SrLaAgIn [F-43m], (110) surface, 5.5 Å film / PBEsol / density of states within about 0.2 eV of the Fermi level 0.897 states/eV per atom
TiP-type ZrP / SCAN / density of states within about 0.2 eV of the Fermi level 0.291 states/eV per atom
In2Al2PSb3 [R3m] / HSE06 / density of states within about 0.2 eV of the Fermi level 0.025 states/eV per atom / shear modulus (Hill average) 28.24 GPa / Young's modulus (Hill average) 72.12 GPa / elastic constant C11 92.64 GPa / elastic constant C12 34.23 GPa / elastic constant C13 30.10 GPa
cubic Mn$_{3}$Si [Pm-3n], ferromagnetically ordered / PBEsol / density of states within about 0.2 eV of the Fermi level 1.392 states/eV per atom / spin polarisation near the Fermi level 36.22 % / largest spin moment on one atom 0.536 μB [observed: Mn3Si (DO3, Fm-3m): ordered moment = 1.72 μB (for Mn, B site)]